Computed values

When C12H8N2O4Zn (space group Fdd2) is calculated with r²SCAN + SOC, the SOC-induced valence-band spin splitting is 0.00 meV and the spin-splitting energy ΔE (CB) is 0.00 meV.